Computed values

tetragonal Cr4BaSb2O12 [I4/m] / r2SCAN+U (remark: elastically unstable) / D_calc: 5.61 g/cm^3